formula	symmetry	functional	result
orthorhombic LiMgIrO₄ (lithium magnesium iridium oxide)	Imma, No. 74	r²SCAN	electron density of states mass 7.0 m_e; effective density of conduction states at 300 K 4.7e+20 per cm³; distance to the next conduction band of its spin 0.10 eV; hole mass 1.6 m_e; hole density of states mass 5.4 m_e; effective density of valence states at 300 K 3.1e+20 per cm³
tetragonal KTlS₂H₂	I4/m, No. 87	r²SCAN	electron density of states mass 0.32 m_e; effective density of conduction states at 300 K 4.5e+18 per cm³; distance to the next conduction band 0.75 eV; hole mass 0.84 m_e; hole density of states mass 1.0 m_e; effective density of valence states at 300 K 2.5e+19 per cm³
tetragonal BaGeP₂	I-42d, No. 122	r²SCAN+rVV10	electron density of states mass 0.94 m_e; effective density of conduction states at 300 K 2.3e+19 per cm³; distance to the next conduction band 0.66 eV; hole mass 0.44 m_e; hole density of states mass 0.46 m_e; effective density of valence states at 300 K 7.7e+18 per cm³
trigonal Cs₃CaPb₂Cl₉ (cesium calcium lead chloride)	P-3m1, No. 164	r²SCAN+rVV10	electron density of states mass 0.71 m_e; effective density of conduction states at 300 K 1.5e+19 per cm³; distance to the next conduction band 0.08 eV; hole mass 0.81 m_e; hole density of states mass 0.75 m_e; effective density of valence states at 300 K 1.6e+19 per cm³
monoclinic C₄H₈ClF₂NO₂	P2₁/c, No. 14	r²SCAN+rVV10	electron density of states mass 4.9 m_e; effective density of conduction states at 300 K 2.8e+20 per cm³; distance to the next conduction band 0.00 eV; hole mass 37 m_e; hole density of states mass 20 m_e; effective density of valence states at 300 K 2.3e+21 per cm³
LaOsO5	C2/c	r²SCAN	electron density of states mass 4.6 m_e; effective density of conduction states at 300 K 2.4e+20 per cm³; distance to the next conduction band of its spin 0.03 eV; hole mass 1.4 m_e; hole density of states mass 5.1 m_e; effective density of valence states at 300 K 2.9e+20 per cm³
triclinic BaBi₆O₂₀P₄	P-1, No. 2	r²SCAN	electron density of states mass 2.1 m_e; effective density of conduction states at 300 K 7.5e+19 per cm³; distance to the next conduction band 0.45 eV; hole mass 4.7 m_e; hole density of states mass 6.2 m_e; effective density of valence states at 300 K 3.9e+20 per cm³
orthorhombic Nb₂Cs₅S₄Cl₉	Immm, No. 71	r²SCAN+rVV10	electron density of states mass 9.4 m_e; effective density of conduction states at 300 K 7.3e+20 per cm³; distance to the next conduction band 0.29 eV; hole mass 2.8 m_e; hole density of states mass 7.2 m_e; effective density of valence states at 300 K 4.8e+20 per cm³
trigonal CaAlSnH (calcium aluminum tin hydride)	P3m1, No. 156	r²SCAN	electron density of states mass 1.8 m_e; effective density of conduction states at 300 K 6e+19 per cm³; distance to the next conduction band 0.91 eV; hole mass 0.23 m_e; hole density of states mass 0.44 m_e; effective density of valence states at 300 K 7.2e+18 per cm³
Rb2PbSnCl6	P21/c	r²SCAN+rVV10	electron density of states mass 0.62 m_e; effective density of conduction states at 300 K 1.2e+19 per cm³; distance to the next conduction band 0.12 eV; hole mass 0.33 m_e; hole density of states mass 0.32 m_e; effective density of valence states at 300 K 4.5e+18 per cm³
LiZn4As3	R-3m	r²SCAN	electron density of states mass 1.1 m_e; effective density of conduction states at 300 K 2.8e+19 per cm³; distance to the next conduction band 1.07 eV; hole mass 0.56 m_e; hole density of states mass 1.0 m_e; effective density of valence states at 300 K 2.5e+19 per cm³
triclinic C₁₂H₁₀Cl₂HgN₂O₄	P-1, No. 2	r²SCAN+rVV10	electron density of states mass 5.0 m_e; effective density of conduction states at 300 K 2.8e+20 per cm³; distance to the next conduction band 0.10 eV; hole mass 2.1 m_e; hole density of states mass 5.7 m_e; effective density of valence states at 300 K 3.4e+20 per cm³